First-principles data

With MS2, we obtain for CsCl-type RuSi (Pm3̄m) a volume of the conventional unit cell (Z = 1) of 24.63 Å³ and a volume per atom of 12.31 Å³.
With LAK, we obtain for Au₂BeSiTe₄ (I4̄) a unit cell volume (Z = 2) of 461.1 Å³.
With r2SCAN+D3(BJ), we obtain for Al₂AsIn₃Sb₄ (Imm2) a cell volume of 618.3 Å³ and a number of formula units Z of 2.
Calculations on GeInS₃ (P3̄1m) with HSE06+D3(BJ) yield a unit-cell volume (10 atoms) of 214.6 Å³.
Calculations on ordered AlAs₀.₇₅P₀.₂₅ (Pm3̄m) with SevenNet-0 (machine-learned potential) yield a cell volume V (8 atoms) of 144.4 Å³.
Calculations on Ba₂MnS₆U (Fm3̄m) with SOGGA yield a volume of the conventional unit cell (Z = 4) of 937.5 Å³.
Calculations on AlInLa₂ (Fm3̄m) with GGA-PBEsol yield a unit-cell volume of 450.0 Å³, a number of formula units Z of 4 and a volume per atom of 28.12 Å³.
Calculations on BaInO (P4/mmm) with r²SCAN yield a conventional cell volume of 208.2 Å³ and a number of formula units Z of 3.
Calculations on In₄Pd₂Y₅ (Pbam) with r²SCAN yield a unit-cell volume (22 atoms) of 536.8 Å³.
Calculations on AgS₂Zr (P6₃/mmc) with r²SCAN yield a volume of the unit cell (8 atoms) of 175.8 Å³ and a volume per atom of 21.97 Å³.
With r²SCAN, we obtain for La2NiGa (P21/m) a unit cell volume of 200.1 Å³ and a number of atoms in the cell of 8.
With optB88-vdW, we obtain for NbTe₂ (P6₃/mmc) a unit cell volume (Z = 4) of 339.3 Å³.
Calculations on PbSnCd2Se4 (R3m) with GGA-PBEsol yield a conventional cell volume (hexagonal axes) of 594.3 Å³, a number of atoms in the cell of 24 and a volume per atom of 24.76 Å³.
Calculations on ordered Sc₀.₆Al₀.₄N (I4/mmm) with PET-OMAD-S (machine-learned potential) yield a unit cell volume of 203.2 Å³, a number of atoms in the cell of 20 and a volume per atom of 10.16 Å³.
Calculations on Ni3Sb (Pm-3m) with GGA-PBE yield a volume of the unit cell (Z = 1) of 52.13 Å³ and a volume per atom of 13.03 Å³.
With r²SCAN, we obtain for IrSi (P2₁/c) a unit cell volume of 110.3 Å³ and a number of atoms in the cell of 8.
With GGA-PBEsol, we obtain for Cd5HgSe6 (P-3m1) a conventional cell volume of 268.2 Å³, a number of atoms in the cell of 12 and a volume per atom of 22.35 Å³.
With BLYP, we obtain for hauerite (MnS₂) a conventional cell volume of 233.8 Å³ and a number of formula units Z of 4.
Calculations on C₃NTi₄ (Pm3̄m) with rev-vdW-DF2 yield a unit cell volume of 79.52 Å³ and a number of atoms in the cell of 8.
With PET-OMat-S (machine-learned potential), we obtain for GeN₄Si₂ (Pm) a unit cell volume of 158.0 Å³, a number of formula units Z of 2 and a volume per atom of 11.29 Å³.
Calculations on C₄MoNb₂W (P3m1) with r²SCAN yield a cell volume V of 87.58 Å³ and a number of formula units Z of 1.
With GGA-PBEsol, we obtain for BeCP2 (I-42d) a unit cell volume of 603.1 Å³ and a number of formula units Z of 8.
Calculations on CuPPtS₂ (Cmc2₁) with r²SCAN yield a unit cell volume (20 atoms) of 331.8 Å³ and a volume per atom of 16.59 Å³.
With SCAN+rVV10, we obtain for Be₂HgMgTe₄ (P4̄2m) a unit cell volume of 220.0 Å³ and a number of formula units Z of 1.